Calculated properties

Rb2PdC2 [No. 164], T/K = 300 | r2SCAN | isochoric heat capacity 1.32 MJ/(m³ K)
KGaP4O12 [C2/m], at 300 K | r2SCAN | isochoric heat capacity 1.82 MJ/(m³ K)
BaCaP4O12 [No. 14], T/K = 300 | r2SCAN | isochoric heat capacity 1.88 MJ/(m³ K)
CaB4O6F2 [No. 2], T/K = 300 | r2SCAN | isochoric heat capacity 1.96 MJ/(m³ K)
MgS2O7 [No. 2], T/K = 300 | r2SCAN | isochoric heat capacity 1.92 MJ/(m³ K)